First-principles data

* MgAlF₅ [P2₁2₁2₁]: r2SCAN energy above the convex hull 53 meV per atom, crystal binding energy relative to isolated atoms 5.19 eV atom⁻¹, ρ 3.29 g cm⁻³
* Li₂CuSn [F4̄3m]: r2SCAN bare conduction-electron plasma energy Ep 6.82 eV, lowest plasmon energy 2.26 eV, photon-energy span of the clear window above the plasmon 0.50 eV, localized surface plasmon resonance quality factor −ε1/ε2 at 633 nm 4.0, solar energy absorption of an opaque layer 29 %, fraction of daylight transmitted by a 10-nm-thick film 88 %